First-principles data

Formula  Space group  Functional  Remark  Energy above hull [meV/atom]  Density [g/cm³]  Formation energy with spin-orbit coupling [eV/atom]
Fr2HoAgBr6  Fm-3m  r2SCAN+rVV10  4f levels left out  0.0  5.72  -1.800